compound; space group; case; functional; real part of the refractive index at 589 nm (provided the direct gap exceeds the photon energy); Δn at 589 nm (for hν < direct Eg)
BLiO4Si; I-4; gap: HSE06, wavelength: 589, thickness: 500; r2SCAN+rVV10 with independent particles and HSE06's gap, at 589 nm; 1.602; 0.002